HfMg4Sc in P4/mmm by DFT (r2SCAN) -> absolute local spin moment on Hf including SOC 0.33 μ_B
AmTe in Fm-3m by r²SCAN+rVV10 -> absolute local spin moment on Am including SOC 6.42 μ_B, net spin magnetic moment including spin–orbit interaction 6.83 μB per formula unit
NaSe4Tl2U in P2/m by r²SCAN+rVV10 -> absolute local spin moment on U including SOC 1.26 μ_B
Pt7V in I4/mmm by DFT (r2SCAN) -> absolute local spin moment on V including SOC 1.40 μ_B, net spin magnetic moment including spin–orbit interaction 1.44 μB per formula unit
Ba2IrLaO6 in P42/m by DFT (r2SCAN) -> absolute local spin moment on Ir including SOC 0.72 μ_B, absolute local spin moment on O including SOC 0.08 μ_B
Ca5Ir3O12 in P-62m by DFT (r2SCAN) -> absolute local spin moment on Ir including SOC 0.65 μ_B, net spin magnetic moment including spin–orbit interaction 1.49 μB per formula unit
CuNi4Pt4 in I4/mmm by DFT (r2SCAN) -> absolute local spin moment on Ni including SOC 0.93 μ_B, absolute local spin moment on Pt including SOC 0.34 μ_B, net spin magnetic moment including spin–orbit interaction 4.84 μB per formula unit
Cl6CsFe2Tl in C2/c by r²SCAN+U+rVV10 -> absolute local spin moment on Fe including SOC 3.47 μ_B